Computed values

Formula & Symmetry & System & Theory & Volumetric strain [%] \\
\hline
CdKCO$_{3}$F & P-6m2 & under 3 GPa pressure & r2SCAN & -3.809 \\